{"compound": "Rb3Fr4F8", "space_group": "#12", "method": "r2SCAN meta-GGA", "states at the Fermi level per eV per atom of its element (F 2p)": 0.99}
{"compound": "Ga2Zn2Sr2Ba", "space_group": "#166", "method": "r2SCAN+rVV10", "field gradient Vzz (Ba) [×10²¹ V/m²]": -9.76, "field gradient's asymmetry (Ba)": 0.00, "quadrupole coupling size (Ba) [MHz]": 55.7, "highest NQR line (Ba) [MHz]": 27.9, "field gradient Vzz (Sr) [×10²¹ V/m²]": 2.33, "field gradient's asymmetry (Sr)": 0.00}
{"compound": "Ga3Ir2Ti3", "space_group": "#189", "method": "PBEsol+SOC", "electron phonon coupling lambda": 0.32, "three lowest branches share of lambda [%]": 20, "superconducting temperature [K]": 0.00, "superconducting temperature anisotropic [K]": 0.00, "Sommerfeld coefficient with phonon enhancement [mJ/(K² mol of formula units)]": 7.9, "states of both spins at Fermi level [per eV per atom]": 0.31}
{"compound": "NbOCl3", "space_group": "#136", "method": "r2SCAN+rVV10", "mean Bader charge (Nb) [e]": 2.62, "mean Bader charge (O) [e]": -1.10, "mean Bader charge (Cl) [e]": -0.51}
{"compound": "Al3Zn2Hf", "space_group": "#65", "method": "r2SCAN meta-GGA", "resistivity times mean free path along worst axis [×10⁻¹⁶ Ω m²]": 19.4}
{"compound": "Pd5B", "space_group": "#14", "system": "C_i center", "method": "DFT (PBEsol)", "binding energy of one added C atom [eV]": -1.43, "volume that one added C atom takes up [Å³]": 7.8, "change of the cell's net moment with one C atom added [μB]": 0.00}
{"compound": "Zr2Hf3N4", "space_group": "#12", "method": "r2SCAN meta-GGA", "net moment [μB per atom]": 0.00}
{"compound": "Sn2PbBaSe4", "space_group": "#10", "method": "r2SCAN+rVV10", "calculated band gap [eV]": 0.55}
{"compound": "NiTeSe2", "space_group": "#166", "method": "r2SCAN meta-GGA", "resistivity times mean free path along worst axis [×10⁻¹⁶ Ω m²]": 51.6}
{"compound": "amorphous Al2O3 with a crystalline Hf overlayer, interfacial oxygen 2 nm⁻²", "method": "r2SCAN with HSE06 band edges", "remark": "a learned potential made the glass; doubtful", "hole barrier [eV]": 4.731}
{"compound": "Al2Si4O12", "space_group": "#2", "system": "holes in the valence band", "method": "HSE06+SOC", "remark": "The holes are so heavy that they may hop rather than move in bands, which the calculation assumes", "Seebeck coefficient at 900 K (doping 1e+18 per cm³) [μV/K]": 785, "Seebeck coefficient at 900 K (doping 1e+19 per cm³) [μV/K]": 586, "Seebeck coefficient at 900 K (doping 1e+20 per cm³) [μV/K]": 387, "Seebeck coefficient at 900 K (doping 1e+21 per cm³) [μV/K]": 180}
{"compound": "Sr2O2F2", "space_group": "#12", "system": "(001) face", "method": "r2SCAN+rVV10", "surface energy [J/m²]": 0.56}
{"compound": "Na2AgCeCl8", "space_group": "P-1", "method": "r2SCAN+rVV10 shifted to the HSE06 gap", "refractive index at long wavelengths": 1.99, "electronic permittivity": 3.96, "refractive index at 589 nm": 1.96, "birefringence at long wavelengths": 0.351, "birefringence at 589 nm": 0.491, "onset of direct absorption at 1 per μm [eV]": 1.64}
{"compound": "Cr3NaS5", "space_group": "#12", "method": "r2SCAN shifted to the HSE06 gap", "calculated onset above band gap [eV]": 0.29, "onset of direct absorption at 10 per μm [eV]": 2.59, "direct absorption at 589 nm [per μm]": 0.00, "efficiency of an ideal solar cell 0.5 μm thick by direct absorption [%]": 12.9}
{"compound": "Pt2PaCsSb2", "space_group": "#164", "method": "r2SCAN+rVV10", "states at the Fermi level [per eV per atom]": 0.55}
{"compound": "CuAuSr2", "space_group": "#11", "system": "(010) face, 8.9 Å thick film", "method": "HSE06 hybrid DFT", "density of states within about 0.2 eV of the Fermi level [states/eV per atom]": 0.391}
{"compound": "Ga3ZnAg3", "space_group": "#176", "method": "r2SCAN meta-GGA", "field gradient Vzz (Ga) [×10²¹ V/m²]": 3.67, "field gradient's asymmetry (Ga)": 0.21, "quadrupole coupling size (Ga) [MHz]": 15.2, "highest NQR line (Ga) [MHz]": 7.65}
{"compound": "C4H20Cl6Ir2O6", "space_group": "#2", "system": "pressurized to 2 GPa", "method": "HSE06+D3", "calculated smallest direct gap [eV]": 3.827}
{"compound": "Rb2PuF7", "space_group": "C2/c", "method": "r2SCAN meta-GGA", "energy of formation [eV per atom]": -3.34}
{"compound": "Al8Cu", "space_group": "#139", "method": "PET-OMat-S (machine-learned potential)", "remark": "without LO-TO splitting", "top optical phonon [cm⁻¹]": 304}
{"compound": "NbO2I", "space_group": "#62", "method": "r2SCAN+rVV10 shifted to the HSE06 gap", "calculated onset above band gap [eV]": 0.24, "onset of direct absorption at 10 per μm [eV]": 2.70, "direct absorption at 589 nm [per μm]": 6.3, "efficiency of an ideal solar cell 0.5 μm thick by direct absorption [%]": 20.7}
{"compound": "GaInAg2S4", "space_group": "#82", "method": "r2SCAN+SOC", "remark": "The undoped crystal's own electrons and holes change the coefficient by 10 μV/K or more up to 10¹⁸ per cm³ at 900 K, and the second set's often at heavier doping and lower temperature too. Those values hang on the gap, and on giving electrons and holes the same relaxation time. r2SCAN usually makes a gap too narrow. HSE06 gives these bands a gap of 1.83 eV", "undoped Seebeck coefficient with scattering by density of states (600 K) [μV/K]": -955, "undoped Seebeck coefficient with scattering by density of states (900 K) [μV/K]": -619}
{"compound": "SrCa7Mn6Ti2O22", "space_group": "P1", "method": "HSE06 hybrid DFT", "calculated gap of one spin [eV]": 2.80}
{"compound": "Ni4TmP2", "space_group": "#136", "method": "r2SCAN meta-GGA", "plasma frequency [eV]": 2.75, "rms Fermi velocity [×10⁵ m/s]": 2.31, "resistivity times mean free path [×10⁻¹⁶ Ω m²]": 16.7, "lowest plasma frequency [eV]": 2.54, "highest plasma frequency [eV]": 3.13, "resistivity times mean free path along best axis [×10⁻¹⁶ Ω m²]": 13.1}
{"compound": "Mn2Rh2Co2AlGa", "space_group": "P-4m2", "system": "1 + 1 superlattice", "method": "DFT-LDA", "bulk modulus [GPa]": 233}
{"compound": "VGa2O4", "space_group": "#74", "method": "r2SCAN meta-GGA", "energy of formation [eV per atom]": -2.14}
{"compound": "MnPb2BaBr8", "space_group": "#10", "method": "r2SCAN+U+rVV10", "distance to the next valence band of its spin [eV]": 0.16}
{"compound": "NpMnRbO6", "space_group": "#149", "method": "r2SCAN+U", "Curie temperature [K]": 1.9, "mean field temperature [K]": 3.1, "Curie Weiss temperature [K]": 3.1, "magnon bandwidth [meV]": 0.81, "spin wave stiffness [meV Å²]": 1.4, "exchange stiffness [pJ/m]": 0.01}
{"compound": "Cu2CeTlCl8", "space_group": "#65", "method": "r2SCAN+U", "field gradient Vzz (Tl) [×10²¹ V/m²]": -7.94, "field gradient's asymmetry (Tl)": 0.08, "field gradient Vzz (Cu) [×10²¹ V/m²]": -12.5, "field gradient's asymmetry (Cu)": 0.01, "quadrupole coupling size (Cu) [MHz]": 66.7, "highest NQR line (Cu) [MHz]": 33.3}
{"compound": "SnCo6Y12", "space_group": "#204", "method": "r2SCAN meta-GGA", "magnetisation [T]": 0.014, "spin polarisation at Fermi level [%]": 3}
{"compound": "α-quartz SiO2", "space_group": "P3221", "system": "B on Si's site next to F on O's site", "method": "PBE0", "remark": "B_Si–F_O(-2) has rearranged away from the named sites", "binding energy (positive if they attract) (B_Si(-1) + F_O(-1) → B_Si–F_O(-2)) [eV]": -0.91}
{"compound": "GaAgGeSe4", "space_group": "#82", "method": "r2SCAN+rVV10", "shear modulus [GPa]": 16.9, "Young's modulus [GPa]": 44.1, "Poisson ratio": 0.30, "density [g/cm³]": 5.29, "hydrostatic bulk modulus [GPa]": 37.1, "universal anisotropy index": 1.5, "experiment": "GaAgGeSe4 (tetragonal, I-42d): density 5.389 g/cm³ (calculated from X-ray cell)"}